Computed values

## Mn₂RhS₄ (Imma)
DFT (r2SCAN) results
electric field gradient Vzz at Rh: 1.58 ×10²¹ V/m²
Rh-site field-gradient asymmetry parameter: 0.60

## Y₃PdTe₂ (C2/m)
r²SCAN+rVV10 results
electric field gradient Vzz at Pd: -4.07 ×10²¹ V/m²
Pd-site field-gradient asymmetry parameter: 0.45
magnitude of CQ(Pd): 65.0 MHz
highest Pd NQR frequency: 18.8 MHz

## CmAg₅ (F-43m)
DFT (r2SCAN) results
electric field gradient Vzz at Cm: 0.00 ×10²¹ V/m²

## Hf₃NiPt₂Zn₃ (P-62m)
DFT (r2SCAN) results
electric field gradient Vzz at Ni: 1.39 ×10²¹ V/m²
Ni-site field-gradient asymmetry parameter: 0.00

## CaY₃Zn₂ (P4/mmm)
DFT (r2SCAN) results
electric field gradient Vzz at Ca: -0.92 ×10²¹ V/m²
Ca-site field-gradient asymmetry parameter: 0.00
magnitude of CQ(Ca): 0.911 MHz
highest Ca NQR frequency: 0.195 MHz
electric field gradient Vzz at Zn: 0.01 ×10²¹ V/m²

## C₆H₉ClN₄O₅ (P-1)
r²SCAN+rVV10 results
electric field gradient Vzz at Cl: -0.76 ×10²¹ V/m²
Cl-site field-gradient asymmetry parameter: 0.90
magnitude of CQ(Cl): 1.50 MHz
highest Cl NQR frequency: 0.845 MHz

## BaAgAu₂Sn (I-4m2)
DFT (r2SCAN) results
electric field gradient Vzz at Ba: 5.31 ×10²¹ V/m²
Ba-site field-gradient asymmetry parameter: 0.00
magnitude of CQ(Ba): 30.3 MHz
highest Ba NQR frequency: 15.2 MHz
electric field gradient Vzz at Ag: 4.58 ×10²¹ V/m²
Ag-site field-gradient asymmetry parameter: 0.00

## Li4MgPt2Zn (P-4m2)
DFT (r2SCAN) results
electric field gradient Vzz at Mg: -0.22 ×10²¹ V/m²
Mg-site field-gradient asymmetry parameter: 0.00
magnitude of CQ(Mg): 1.04 MHz
highest Mg NQR frequency: 0.311 MHz
electric field gradient Vzz at Zn: 0.13 ×10²¹ V/m²
Zn-site field-gradient asymmetry parameter: 0.00

## Pd8Bi4S (Pmm2)
DFT (r2SCAN) results
electric field gradient Vzz at S: -4.23 ×10²¹ V/m²
S-site field-gradient asymmetry parameter: 0.25
magnitude of CQ(S): 7.10 MHz
highest S NQR frequency: 3.59 MHz

## CuCoSe₄ (P2₁/c)
DFT (r2SCAN) results
electric field gradient Vzz at Cu: 0.98 ×10²¹ V/m²
Cu-site field-gradient asymmetry parameter: 0.90
magnitude of CQ(Cu): 5.20 MHz
highest Cu NQR frequency: 2.92 MHz
electric field gradient Vzz at Co: -2.14 ×10²¹ V/m²
Co-site field-gradient asymmetry parameter: 0.49

## MgAg₅Au₄ (P-1)
DFT (r2SCAN) results
electric field gradient Vzz at Mg: 0.52 ×10²¹ V/m²
Mg-site field-gradient asymmetry parameter: 0.79
magnitude of CQ(Mg): 2.51 MHz
highest Mg NQR frequency: 0.687 MHz

## KTaSiS₅ (P-1)
DFT (r2SCAN) results
electric field gradient Vzz at K: 0.51 ×10²¹ V/m²
K-site field-gradient asymmetry parameter: 0.70
magnitude of CQ(K): 0.749 MHz
highest K NQR frequency: 0.404 MHz
electric field gradient Vzz at Ta: 11.6 ×10²¹ V/m²
Ta-site field-gradient asymmetry parameter: 0.17

## MnFe₁₄Zn (Cmmm)
DFT (r2SCAN) results
electric field gradient Vzz at Mn: 2.47 ×10²¹ V/m²
Mn-site field-gradient asymmetry parameter: 0.67
magnitude of CQ(Mn): 19.7 MHz
highest Mn NQR frequency: 5.51 MHz
electric field gradient Vzz at Zn: 0.46 ×10²¹ V/m²
Zn-site field-gradient asymmetry parameter: 0.23

## stannite Cu₂MgSnS₄
DFT (r2SCAN) results
electric field gradient Vzz at Cu: -0.52 ×10²¹ V/m²
Cu-site field-gradient asymmetry parameter: 0.00
magnitude of CQ(Cu): 2.75 MHz
highest Cu NQR frequency: 1.37 MHz
electric field gradient Vzz at Mg: 0.21 ×10²¹ V/m²
Mg-site field-gradient asymmetry parameter: 0.00

## CsTcH₂Br₈ (P-1)
r²SCAN+rVV10 results
electric field gradient Vzz at Cs: -3.59 ×10²¹ V/m²
Cs-site field-gradient asymmetry parameter: 0.75
magnitude of CQ(Cs): 0.298 MHz
highest Cs NQR frequency: 0.060 MHz
electric field gradient Vzz at Tc: -5.98 ×10²¹ V/m²
Tc-site field-gradient asymmetry parameter: 0.62

## SrYAgSe₃ (C2/m)
r²SCAN+rVV10 results
electric field gradient Vzz at Ag: -4.97 ×10²¹ V/m²
Ag-site field-gradient asymmetry parameter: 0.25
electric field gradient Vzz at Sr: 2.63 ×10²¹ V/m²
Sr-site field-gradient asymmetry parameter: 0.26
magnitude of CQ(Sr): 19.4 MHz
highest Sr NQR frequency: 3.21 MHz

## alpha-Zn₂V₂O₇
DFT (r2SCAN) results
electric field gradient Vzz at Zn: 2.95 ×10²¹ V/m²
Zn-site field-gradient asymmetry parameter: 0.99
magnitude of CQ(Zn): 8.71 MHz
highest Zn NQR frequency: 2.31 MHz
electric field gradient Vzz at V: 3.19 ×10²¹ V/m²
V-site field-gradient asymmetry parameter: 0.47

## ZrVCr (Imma)
DFT (r2SCAN) results
electric field gradient Vzz at Zr: -2.03 ×10²¹ V/m²
Zr-site field-gradient asymmetry parameter: 0.19
magnitude of CQ(Zr): 8.64 MHz
highest Zr NQR frequency: 2.57 MHz
electric field gradient Vzz at V: 1.37 ×10²¹ V/m²
V-site field-gradient asymmetry parameter: 0.69

## Y₃Ru₂Ga₄ (C2/m)
DFT (r2SCAN) results
electric field gradient Vzz at Ru: 3.98 ×10²¹ V/m²
Ru-site field-gradient asymmetry parameter: 0.71
magnitude of CQ(Ru): 44.2 MHz
highest Ru NQR frequency: 12.3 MHz

## Ag₃Sc₃HfTe₈ (R-3m)
r²SCAN+rVV10 results
electric field gradient Vzz at Hf: -4.41 ×10²¹ V/m²
Hf-site field-gradient asymmetry parameter: 0.00
magnitude of CQ(Hf): 359 MHz
highest Hf NQR frequency: 77.0 MHz

## Rb₄NaPu₃O₁₂ (C2/m)
r²SCAN+U results
electric field gradient Vzz at Na: -0.186 ×10²¹ V/m²
Na-site field-gradient asymmetry parameter: 0.00
magnitude of CQ(Na): 0.467 MHz
highest Na NQR frequency: 0.233 MHz

## Na₂SrCeCl₈ (P2/m)
r²SCAN+rVV10 results
electric field gradient Vzz at Na: 0.50 ×10²¹ V/m²
Na-site field-gradient asymmetry parameter: 0.56
magnitude of CQ(Na): 1.25 MHz
highest Na NQR frequency: 0.654 MHz
electric field gradient Vzz at Sr: -9.73 ×10²¹ V/m²
Sr-site field-gradient asymmetry parameter: 0.50

## Tl₂CoF₆ (C2/m)
r²SCAN+U results
electric field gradient Vzz at Tl: -12.2 ×10²¹ V/m²
Tl-site field-gradient asymmetry parameter: 0.76
electric field gradient Vzz at Co: 14.3 ×10²¹ V/m²
Co-site field-gradient asymmetry parameter: 0.04
magnitude of CQ(Co): 145 MHz
highest Co NQR frequency: 31.1 MHz

## C₁₆H₁₆BrNO₃ (P-1)
r²SCAN+rVV10 results
electric field gradient Vzz at N: -8.63 ×10²¹ V/m²
N-site field-gradient asymmetry parameter: 0.10
magnitude of CQ(N): 4.26 MHz
highest N NQR frequency: 3.30 MHz
electric field gradient Vzz at Br: 71.7 ×10²¹ V/m²
Br-site field-gradient asymmetry parameter: 0.07